First-principles data

Within DFT-r2SCAN, Sr2CoAl2O6 in C2/m is found to have an average nearest-neighbor distance at the 3-coordinate Al site of 1.696 angstrom.